CaIr3Ge7 (space group R-3c); r²SCAN; reflectance at 450 nm: 47 %; reflectance at 550 nm: 48 %; reflectance at 633 nm: 48 %; reflectance at 650 nm: 48 %
Cs2SiSe3 (space group C2/m); AMSET without the carriers' screening of phonons (r2SCAN's bands fitted to HSE06's, with spin-orbit coupling); relative contribution of polar optical phonons to electron scattering in the pure crystal at 900 K: 99 %; AMSET n-type PF_best/PF_worst at 900 K and the optimal doping for the best axis: 4.6; AMSET power factor at 900 K and optimal electron doping along the most favourable axis: 0.9 μW/(cm K²); σ (AMSET, ne = 10¹⁹ cm⁻³, T = 900 K): 1 S/cm; μe (n = 10¹⁹ cm⁻³, 900 K, AMSET): 1 cm² V⁻¹ s⁻¹
PHSF2 (space group P21/c); HSE; calculated band gap: 5.62 eV
RbGeVCl6 (space group P312), neutral point defect Cl_i, 27 atoms per supercell; PBEsol+DMFT; largest screened d-shell local moment in the paramagnetic phase: 1.835 μ_B; max. instantaneous d moment: 2.159 μ_B
V3WIr4 (space group Cmmm); r²SCAN; EFG tensor eigenvalue Vzz for W: -6.28 ×10²¹ V/m²
NiMn2Te6 (space group P-31m); r2SCAN+rVV10; exfoliation energy per unit area: 24.5 meV/Å²; E_exfoliation: 108 meV atom⁻¹; exfoliation energy E_exf referenced to a more stable stacking sequence: 25.3 meV/Å²; monolayer density of states at the Fermi level: 0.41 per eV per atom; monolayer work function: 4.83 eV
Ir(110) on a Nb3Au(110) substrate, fit 3; r2SCAN+rVV10; ideal work of separation: 7.13 J/m^2; smallest cross-interface atomic separation: 2.51 angstrom; contact potential difference Φ(film) − Φ(substrate): 1.11 eV
AgPt(SO4)2 (space group C2/m); r²SCAN; high-frequency edge of the phonon DOS: 1298 1/cm